According to DFT-HSE06, Sc3InO6 [Ia-3] has a unit-cell volume (Z = 8) of 973.6 Å³. According to DFT-HSE06, CuMnF4 [P2_1/c] has a unit-cell volume (Z = 2) of 150.4 Å³ and a volume per atom of 12.53 Å³. According to DFT-r2SCAN, V4Ga2N [I4_1/amd] has a unit-cell volume of 355.3 Å³ and a number of atoms in the cell of 28. At the r²SCAN+rVV10 level, CsSnI2Br perovskite [P4/mmm] shows a unit-cell volume of 219.4 Å³ and a number of atoms in the cell of 5. According to DFT-r2SCAN, Na2In3Pb [R-3m] has a unit-cell volume (hexagonal axes, Z = 3) of 516.8 Å³. According to DFT-r2SCAN, NaLi3WO5 [P-1] has a unit-cell volume of 194.6 Å³, a number of atoms in the cell of 20 and a volume per atom of 9.730 Å³. At the DFT-HSE06 level, beta-Cu2HgI4 [I-42m] shows a unit-cell volume of 480.9 Å³ and a number of formula units Z of 2. At the DFT (LDA) level, NiSn2Pb2 [Immm] shows a unit-cell volume (10 atoms) of 238.3 Å³.